Simulation summary

Crystal  Symmetry  Method  Total spin moment [μB per formula unit]
Co15Cr(TeO3)8F16  P1  r2SCAN+U  1.00